First-principles data

compound & symmetry & method & remark & result \\
\hline
hexagonal InRh & P6$_3$/mmc & PET-OMAD-S (machine-learned potential) & - & unit-cell volume 75.12 Å³; number of formula units Z 2; volume per atom 18.78 Å³ \\
tetragonal Pd$_5$RhV$_2$ & I4/mmm & SevenNet-l3i5 (machine-learned potential) & - & cell volume 235.0 Å³; number of formula units Z 2 \\
Mo2O3 & R-3c & r²SCAN+U & - & cell volume (hexagonal axes) 361.2 Å³; number of formula units Z 6 \\
orthorhombic Cr$_2$NiO$_6$Pt & Cmmm & PBE+U & - & cell volume (Z = 2) 221.4 Å³ \\
hexagonal CGaHf$_2$ & P6$_3$/mmc & DFT (PBEsol) & - & cell volume 127.3 Å³; number of formula units Z 2 \\
orthorhombic Al$_6$Ir$_5$Rh & Cmmm & r²SCAN+SOC & - & unit cell volume (24 atoms) 320.9 Å³ \\
ScAuSn & P-62m & HSE12s & - & unit-cell volume (Z = 3) 189.9 Å³ \\
orthorhombic disilver chromate & Fddd & r²SCAN+rVV10 & - & volume of the unit cell (56 atoms) 751.0 Å³ \\
W5S6Se4 & Cm & PET-OMAD-S+D3(BJ) (machine-learned potential) & - & unit cell volume 524.9 Å³; number of atoms in the cell 30 \\
hexagonal MoPRu & P$\bar{6}$2m & MACE-MPA-0 (machine-learned potential) & doubtful: it relaxed to a cell whose proportions differ from the given one's by over 8% & unit-cell volume (Z = 3) 121.9 Å³ \\
SiO2 & I4/mmm & r2SCAN meta-GGA & - & cell volume (Z = 8) 418.3 Å³ \\
tetragonal PbS$_2$Sr & P4/mmm & r²SCAN+rVV10 & - & cell volume V (4 atoms) 106.8 Å³ \\
tetragonal hypochlorous acid & I$\bar{4}$ & r²SCAN+D4 & - & cell volume V 507.1 Å³; number of atoms in the cell 24 \\
Sr3Sc2O5Se & P4/mmm & N12 & - & volume of the unit cell (11 atoms) 178.7 Å³; volume per atom 16.25 Å³ \\
tetragonal LaRu$_2$Si$_2$ & I4/mmm & r2SCAN meta-GGA & - & conventional cell volume 178.8 Å³; number of atoms in the cell 10 \\
AcCdPO & P4/nmm & r2SCAN meta-GGA & - & unit cell volume 170.4 Å³; number of atoms in the cell 8 \\